compound, symmetry, method, real part of the dielectric function at 633 nm, imaginary part of the dielectric constant at a wavelength of 633 nm
hexagonal InY3N2, "P63/mmc, hexagonal", r2SCAN, -3.8, 12
V2AlC MAX phase, P63/mmc, r2SCAN, 8.8, 14
monoclinic Zn7AuAg2, "Cm, monoclinic", r2SCAN, -16, 21
orthorhombic GaRhPt2, "Fmmm, orthorhombic", r2SCAN, 1.5, 33
rhombohedral AlZr6N, "R-3, rhombohedral", r2SCAN, 0.14, 21
monoclinic CoMgLa2, "C2/m, monoclinic", r2SCAN, -3.2, 18
orthorhombic Pt4Ba3As4, "Immm, orthorhombic", r2SCAN, -2.0, 11
tetragonal VHfSb, "I4/mmm, tetragonal", r2SCAN, 5.0, 19
tetragonal IrCoSrB2, "I-4m2, tetragonal", r2SCAN, 3.6, 14
orthorhombic BiAu2Ba2, "Immm, orthorhombic", r²SCAN+rVV10, 3.8, 14
YScAu4, P4/mmm, r2SCAN, 2.3, 25
orthorhombic Sn3Cd3Th2, "Pmmm, orthorhombic", r2SCAN, -9.6, 18
tetragonal RhNb4Ta5, "P4/mmm, tetragonal", r2SCAN, -10, 18
orthorhombic InAg2PdSr, "Imm2, orthorhombic", r2SCAN, -13, 9.4
Cr3Si-type PtNb3, -, r2SCAN, -4.5, 35
La2CuBi4, P-4m2, r²SCAN+rVV10, 4.0, 11